Calculated properties

Crystal & Space group & Theory & Sliding energy barrier [meV/Å^2] & Sliding energy barrier (higher value if there are two interlayer gaps) [meV/Å^2] \\
\hline
orthorhombic Bi$_3$Ca$_7$O$_2$ & Cmmm & r2SCAN+rVV10 & 29.73 & 29.73 \\
rhombohedral Ga$_2$MgTe$_4$ & R$\bar{3}$m & r2SCAN+rVV10 & 1.88 & 1.88 \\
rhombohedral Ba$_4$O$_3$ & R$\bar{3}$m & optB88-vdW & 0.26 & 0.26 \\
monoclinic LuGeSe$_3$ & P2$_1$/c & r2SCAN+D4 & 7.47 & 7.47 \\